DFT results

r2SCAN meta-GGA run on hexagonal RbTaSi₃O₉ [P6̄c2] finished: nearest neighbours (Si–O) = 1.61 Å, nearest neighbours (Ta–O) = 1.97 Å, nearest neighbours (Rb–O) = 2.96 Å
r²SCAN+rVV10 run on orthorhombic strontium manganese arsenide Sr₃MnAs₃ [Pnma], at 600 K finished: frequency below which heat is carried in 100 nm grains (50%) = 46 cm-1, frequency below which heat is carried in 100 nm grains (90%) = 100 cm-1